| Crystal | Symmetry | Theory | Result |
|---|---|---|---|
| Gd2Pt | Pnma, orthorhombic | DFT-r2SCAN | volume of the conventional unit cell (Z = 4) 308.5 Å³; volume per atom 25.71 Å³ |
| Au2CuSn | R3m | DFT-r2SCAN | cell volume (hexagonal axes) 227.0 Å³; number of atoms in the cell 12; volume per atom 18.92 Å³ |
| CdInCrS4 | Imma, orthorhombic | r²SCAN+rVV10 | unit cell volume (Z = 4) 589.4 Å³ |
| YFe2Ge2 | I4/mmm, tetragonal | r²SCAN+rVV10 | unit cell volume (10 atoms) 165.2 Å³; volume per atom 16.52 Å³ |